formula; symmetry; method; result
monoclinic Hg₃Zn₃S₂Se₄; #8; DFT-r2SCAN; "unit-cell volume 597.3 Å³; number of formula units Z 2; volume per atom 24.89 Å³"
HfSnO4; P-4m2; MACE-MPA-0 (machine-learned potential); "cell volume V (6 atoms) 69.03 Å³; volume per atom 11.51 Å³"
rhombohedral LaPtNiAl; #160; DFT-PBEsol; "unit cell volume (hexagonal axes, 12 atoms) 231.2 Å³; volume per atom 19.27 Å³"
delta′-NbN; P63/mmc; PET-MAD-S 1.6 (machine-learned potential); volume of the conventional unit cell (4 atoms) 43.48 Å³
triclinic Mn₂(CO₃)₃; #1; r2SCAN+U; "volume of the unit cell 361.8 Å³; number of atoms in the cell 28; volume per atom 12.92 Å³"
tetragonal Ni₃GeSe₄; #121; DFT-PBEsol; "cell volume 310.0 Å³; number of atoms in the cell 16; volume per atom 19.37 Å³"
monoclinic LiBi₈InTe₁₄; #10; PET-OMat-S+D3(BJ) (machine-learned potential); "cell volume V 773.9 Å³; number of atoms in the cell 24"
tetragonal K₂HgSnSe₄; #121; r2SCANh; cell volume V (Z = 2) 463.5 Å³